compound	space group	functional	unit-cell parameter a [Å]	unit-cell parameter b [Å]	c [Å]	ρ [g/cc]	average nearest-neighbor distance ⟨dNN⟩ [Å]	shortest bond length from Zn to its first coordination sphere [Å]
orthorhombic ZnHg3S2Se2	Cmm2, No. 35	r2SCAN meta-GGA	8.340	8.421	5.921	7.101	2.469	2.343